When Zn2Ca3BaN2Sb2 (Pm) is calculated with DFT (r2SCAN), the conventional cell volume is 237.5 Å³ and the number of formula units Z is 1.
When AlAu2Pt (I-4m2) is calculated with hybrid DFT (HSE06), the volume of the conventional unit cell (8 atoms) is 127.5 Å³.
When FeMg4O5 (I4/m) is calculated with r2SCAN+U, the unit cell volume is 190.0 Å³ and the number of formula units Z is 2.
We ran rev-vdW-DF2 on YAg2 (I4/mmm) and found that its unit cell volume (Z = 2) is 126.5 Å³ and its volume per atom is 21.09 Å³.
We ran r2SCAN+rVV10 on IrB2 (P63/mmc) and found that its cell volume V is 56.64 Å³ and its number of atoms in the cell is 6.
We ran DFT (PBEsol) on InPdCuY (F-43m) and found that its volume of the unit cell is 292.2 Å³ and its number of formula units Z is 4.
We ran DFT (PBEsol) on AlMoB MAB phase and found that its unit cell volume is 137.5 Å³, its number of formula units Z is 4 and its volume per atom is 11.46 Å³.
When In4As3P (Pmm2) is calculated with r2SCAN+rVV10, the cell volume (8 atoms) is 219.4 Å³ and the volume per atom is 27.43 Å³.
We ran DFT (PBEsol) on Al12MoWTa2 (Pmmm) and found that its volume of the unit cell is 243.7 Å³ and its number of formula units Z is 1.
When Sc5AlN6 (C2/m) is calculated with DFT (PBEsol), the unit cell volume (24 atoms) is 257.0 Å³ and the volume per atom is 10.71 Å³.
When GaZn2Ba6 (I4/mmm) is calculated with r2SCAN+rVV10, the volume of the conventional unit cell is 766.1 Å³ and the number of formula units Z is 2.
We ran PBE+U on Co3MnCs4F12 (C2/m) and found that its volume of the unit cell (Z = 2) is 691.2 Å³.